First-principles data

When Cu12AlAg3 [Immm] is calculated with r²SCAN, the volume of the conventional unit cell (32 atoms) is 408.8 Å³. We ran MACE-MPA-0 (machine-learned potential) on Pt5Ag4 [I4/mmm] and found that its volume of the conventional unit cell is 295.4 Å³ and its number of formula units Z is 2. When TaS2 [Fmm2] is calculated with r2SCAN+rVV10, the volume of the conventional unit cell (12 atoms) is 238.8 Å³. When NaF [R3m] is calculated with HSE, the volume of the conventional unit cell (hexagonal axes, Z = 45) is 1124 Å³. When CdSc3N [Pm-3m] is calculated with PET-OMat-S (machine-learned potential), the volume of the conventional unit cell is 89.69 Å³ and the number of formula units Z is 1. We ran MACE-MPA-0 (machine-learned potential) on BiMn2ScO6 [R3] and found that its volume of the conventional unit cell (hexagonal axes) is 368.9 Å³ and its number of atoms in the cell is 30. When W2S3Se [Cm] is calculated with GFN1-xTB (tight binding), the volume of the conventional unit cell is 207.1 Å³ and the number of formula units Z is 2. We ran HSEsol on BaInSi2Ge [Imm2] and found that its volume of the conventional unit cell is 236.1 Å³ and its number of formula units Z is 2. We ran PET-OMat-S (machine-learned potential) on TiNbMo2 [C2/m] and found that its volume of the conventional unit cell (8 atoms) is 131.6 Å³ and its volume per atom is 16.46 Å³. We ran revTPSS on YAG (Y3Al5O12) [Ia-3d] and found that its volume of the conventional unit cell (Z = 8) is 1747 Å³. When TiWGeSi3 [C2] is calculated with GGA-PBEsol, the volume of the conventional unit cell is 167.3 Å³ and the number of formula units Z is 2. We ran DFT-LDA on Ba3IrSi3N3 [P63/m] and found that its volume of the conventional unit cell is 510.4 Å³ and its number of formula units Z is 2. We ran GGA-PBE on V2HfMoS8 [Cmmm] and found that its volume of the conventional unit cell is 463.1 Å³ and its number of atoms in the cell is 24. We ran DFT-LDA on Fe3Al5 [P4/mmm] and found that its volume of the conventional unit cell (8 atoms) is 95.62 Å³. When Pb3C2Ge [Cm] is calculated with r²SCAN, the volume of the conventional unit cell is 544.4 Å³, the number of formula units Z is 4 and the volume per atom is 22.68 Å³. When Bi2SbTe3 [P-3m1] is calculated with r2SCAN+rVV10, the volume of the conventional unit cell is 408.1 Å³ and the number of formula units Z is 2. We ran GGA-PBEsol on Mg3Zn5S5Se3 [P3m1] and found that its volume of the conventional unit cell is 345.9 Å³, its number of formula units Z is 1 and its volume per atom is 21.62 Å³. When Mn2Fe4CoNiPd4 [Pmm2] is calculated with GGA-PBEsol, the volume of the conventional unit cell (Z = 1) is 153.1 Å³. When K4(CO3)(O2) [P-1] is calculated with r²SCAN, the volume of the conventional unit cell is 367.4 Å³ and the number of atoms in the cell is 20. We ran rigid-ion Morse (force field) on MgSiO3 [R32] and found that its volume of the conventional unit cell (hexagonal axes) is 273.1 Å³ and its number of atoms in the cell is 30. When V2WGe6 [C222] is calculated with HSE, the volume of the conventional unit cell (18 atoms) is 260.3 Å³. When TaNbC2 [P4/mmm] is calculated with r²SCAN, the volume of the conventional unit cell is 44.78 Å³ and the number of atoms in the cell is 4. We ran MACE-MPA-0 (machine-learned potential) on Nb3Os [P4/mmm] and found that its volume of the conventional unit cell (Z = 1) is 67.60 Å³. We ran r2SCAN+SOC on Zr4SbC2As [P-6m2] and found that its volume of the conventional unit cell (8 atoms) is 138.0 Å³ and its volume per atom is 17.25 Å³.